First-principles data

[r²SCAN] ZnCuNiY [R3m], under uniaxial strain of +2% in the [11-20] direction, other dimensions fixed: mean distance to the closest neighbouring atom = 2.521 Å, minimum first-shell coordination distance d_min of Ni = 2.437 Å, longest Ni bond length in the first coordination shell = 3.023 Å
[r²SCAN] TiBaLi2O4 [I-42m], under uniaxial strain of +1.5% in the [001] direction, other dimensions fixed: mean distance to the closest neighbouring atom = 1.998 Å, minimum first-shell coordination distance d_min of O = 1.828 Å, longest O bond length in the first coordination shell = 1.828 Å
[GGA-PBEsol] (110)-oriented Sn2Mg surface [C2/m], slab thickness = 9.2 Å: mean distance to the closest neighbouring atom = 3.037 Å, z_max − z_min of the slab's atomic positions = 7.870 Å, minimum distance between any two atoms = 2.945 Å
[r²SCAN] Nb2Se3 [P21/m], +4.5% shear strain between [001] and [010]: mean distance to the closest neighbouring atom = 2.570 Å, minimum first-shell coordination distance d_min of Se = 2.516 Å, longest Se bond length in the first coordination shell = 3.031 Å
[GGA-PBEsol] (001)-oriented NdNaO2 surface [I4_1/amd], slab thickness = 5.3 Å: mean distance to the closest neighbouring atom = 2.291 Å, z_max − z_min of the slab's atomic positions = 2.873 Å, minimum distance between any two atoms = 2.229 Å
[GGA-PBEsol] ordered PbS0.5Se0.5, 2D form, ε_biax = +0.8% in plane: mean distance to the closest neighbouring atom = 2.717 Å, thickness between the outermost atoms = 2.768 Å, minimum first-shell coordination distance d_min of S = 2.663 Å, longest S bond length in the first coordination shell = 3.163 Å
[r2SCAN+D3(BJ)] TaPdF6 [C2/m], 2D form, number of layers: 1: mean distance to the closest neighbouring atom = 1.943 Å, thickness between the outermost atoms = 3.002 Å, cell length a = 4.933 Å, b-axis length = 5.809 Å
[r²SCAN] (100)-oriented Cu4YAs2 surface [P4_2/mnm], slab thickness = 3.7 Å: mean distance to the closest neighbouring atom = 2.416 Å, z_max − z_min of the slab's atomic positions = 2.576 Å, minimum distance between any two atoms = 2.328 Å